Calculated properties

MgO8Sb4 (space group P-1) by DFT-PBEsol → CBM effective mass 0.74 m₀
AlRbSi (space group P-6m2) by DFT-PBEsol → CBM effective mass 0.27 m₀